We ran r2SCAN+rVV10 on monolayer MoTe2 supported on Nb2CS2 and found that its unrelaxed work of separation is 0.338 J/m², its spacing is 3.46 Å, its work function of the contact is 5.96 eV and its change of vacuum level on adding the sheet is -0.872 eV.
We ran r2SCAN+rVV10 on stannite Ag2CdSnSe4 and found that its field gradient Vzz (Ag) is -3.19 ×10²¹ V/m², its field gradient's asymmetry (Ag) is 0.00, its field gradient Vzz (Cd) is 3.31 ×10²¹ V/m², its field gradient's asymmetry (Cd) is 0.00, its field gradient Vzz (Sn) is 0.49 ×10²¹ V/m² and its field gradient's asymmetry (Sn) is 0.00.
We ran r²SCAN on Y5NiRh4 [P4/mmm] and found that its volume is 19.8 Å³/atom.
We ran r2SCAN+rVV10 on the trigonal La2O3(0001)/tetragonal MnF2(100) interface and found that its work of separation is 1.04 J/m², its shortest distance across is 2.01 Å and its interface dipole is -1.54 eV.